First-principles data

| compound | space group | system | method | γ [mJ/(mol K²)] |
|---|---|---|---|---|
| RuPtAl2 | P4/mmm | - | PBEsol+DMFT | 1.536 |
| HfCoNiIn | I-4m2 | - | PBEsol+DMFT | 16.272 |
| Co2NiSi2 | P3m1 | - | PBEsol+DMFT | 39.415 |
| NbRe2S3Se3 | P3m1 | - | PBEsol+DMFT | 20.412 |
| Ni4BSi | P4/mmm | - | PBEsol+DMFT | 5.952 |
| Ca2LaNi(110) slab | P4mm | t_film = 5.0 Å | PBEsol+DMFT | 14.940 |
| Co2Ni2SnSi | Pmc21 | - | PBEsol+DMFT | 18.996 |
| corundum V2O3 | - | (11-20)-plane biaxial strain: -1% | PBEsol+DMFT | 39.095 |
| Pt7Ni4 | P-1 | +2% biaxial strain in the (010) plane, other dimensions held | PBEsol+DMFT | 89.69 |
| δ-Al3Ni2 | P-3m1 | +0.75% shear strain between [1-100] and [0001] | PBEsol+DMFT | 3.355 |
| FeIr3 | Pm-3m | -0.8% axial strain in the [001] direction | PBEsol+DMFT | 14.480 |
| Fe6N | P-31m | - | PBEsol+DMFT | 105.35 |
| Sc3RhCo2 | I4/mmm | I4/mmm order with 67% unlike pairs | PBEsol+DMFT | 8.766 |
| In2CuTiS4 | Amm2 | at the lattice parameters of In2CuMnS4 | PBEsol+DMFT | 20.744 |
| Co6In5Al | Cmmm | - | PBEsol+DMFT | 50.03 |
| LiRuSb2O6 | R3 | at the lattice parameters of LiRuBi2O6 | PBEsol+DMFT | 11.61 |
| Hf3Zr3FeSb2 | P-62m | - | PBEsol+DMFT | 27.891 |
| AgRu | R-3m | - | PBEsol+DMFT | 8.514 |
| PdPtSb2(10-10) slab | P-3m1 | t_film = 3.6 Å | PBEsol+DMFT | 10.504 |
| TiRuSi | P-62m | - | PBEsol+DMFT | 4.965 |
| BaRh2GaAs | I4mm | - | PBEsol+DMFT | 3.565 |
| VRe2 | Fd-3m | at the lattice parameters of VMn2 | PBEsol+DMFT | 12.240 |
| CoNi2Cu2 | P-3m1 | - | PBEsol+DMFT | 50.25 |
| Nb4CuIn | I422 | - | PBEsol+DMFT | 12.024 |
| V2Se | P4/nmm | - | PBEsol+DMFT | 7.650 |
| PtCo4Pd | P3m1 | - | PBEsol+DMFT | 115.14 |
| NiCo2Cu2Al | Imm2 | - | PBEsol+DMFT | 54.954 |
| WRuIr2 | Cmcm | - | PBEsol+DMFT | 3.668 |
| Ta4Nb | R-3m | - | PBEsol+DMFT | 15.095 |
| CaCo2Sn2 | I4/mmm | - | PBEsol+DMFT | 9.050 |
| V6GeSi | Pm-3 | - | PBEsol+DMFT | 44.808 |
| Ru7Ag | Fmm2 | - | PBEsol+DMFT | 26.008 |